Zr-Mn-Ni compound Zr2Mn3Ni (R-3m, rhombohedral) | r2SCAN with spin–orbit coupling | orbital moments (spins along c, Ni) 0.040 μB | orbital moments (spins along a, Ni) 0.036 μB
BaNiS2 (barium nickel sulfide) (P4/nmm, tetragonal) | r2SCAN with spin–orbit coupling | orbital moments (spins along [1 −1 0], Ni) 0.078 μB | orbital moments (spins along [110], Ni) 0.076 μB
Fe-Co-Ni compound Fe2Co5Ni (I4/mmm, tetragonal) | r2SCAN with spin–orbit coupling | orbital moments (spins along c, Ni) 0.037 μB | orbital moments (spins along a, Ni) 0.037 μB
CoNi2AuN (P4/mmm) | r2SCAN with spin–orbit coupling | orbital moments (spins along c, Co) 0.073 μB | orbital moments (spins along c, Ni) 0.047 μB | orbital moments (spins along c, N) -0.002 μB | orbital moments (spins along a, Ni) 0.027 μB
CuWO4 (P-1) | r2SCAN with spin–orbit coupling | orbital moments (spins along [−0.53 0.18 1], Cu) 0.029 μB | orbital moments (spins along [−0.82 1 −0.48], Cu) 0.033 μB
Sc3Hf3MnSb2 (P-62m) | r2SCAN with spin–orbit coupling | orbital moments (spins along c, Hf) -0.002 μB | orbital moments (spins along a, Hf) -0.002 μB
W-Co compound WCo2 (P63/mmc, hexagonal) | r2SCAN with spin–orbit coupling | orbital moments (spins along a, W) -0.030 μB
V-Mn-Ru compound VMn2Ru (F-43m, cubic) | r2SCAN with spin–orbit coupling | orbital moments (spins along a, V) -0.017 μB | orbital moments (spins along a, Ru) 0.025 μB
Mg3TiCo2 (Fd-3m) | r2SCAN with spin–orbit coupling | orbital moments (spins along a, Co) 0.056 μB
KBaRhO3 (potassium barium rhodium oxide) (C2/m, monoclinic) | r2SCAN with spin–orbit coupling | orbital moments (spins along [0 1 0.01], Rh) 0.152 μB
Mn-Pd-Au compound MnPd5Au2 (Pbam, orthorhombic) | r2SCAN with spin–orbit coupling | orbital moments (spins along c, Au) 0.008 μB | orbital moments (spins along b, Au) 0.008 μB
FeNi3Pt (P-1) | r2SCAN with spin–orbit coupling | orbital moments (spins along [1 0.14 −0.30], Fe) 0.053 μB | orbital moments (spins along [1 0.14 −0.30], Pt) 0.086 μB | orbital moments (spins along [−0.13 1 0.23], Fe) 0.049 μB | orbital moments (spins along [−0.13 1 0.23], Pt) 0.089 μB
Nb-Mn-Ni compound NbMnNi2 (P4/mmm, tetragonal) | r2SCAN with spin–orbit coupling | orbital moments (spins along c, Nb) -0.018 μB | orbital moments (spins along c, Ni) 0.007 μB | orbital moments (spins along a, Ni) 0.006 μB
ZrTi2Se4 (C2/m) | r2SCAN with spin–orbit coupling | orbital moments (spins along b, Zr) -0.007 μB | orbital moments (spins along b, Ti) -0.019 μB
Ti-V compound Ti2V11 (R-3m, rhombohedral) | r2SCAN with spin–orbit coupling | orbital moments (spins along c, Ti) -0.007 μB | orbital moments (spins along a, Ti) -0.006 μB
Cu2Cr3HfSe8 (copper chromium hafnium selenide) (R-3m, rhombohedral) | r2SCAN with spin–orbit coupling | orbital moments (spins along c, Cu) 0.006 μB | orbital moments (spins along c, Hf) -0.004 μB | orbital moments (spins along a, Cu) 0.005 μB | orbital moments (spins along a, Hf) -0.001 μB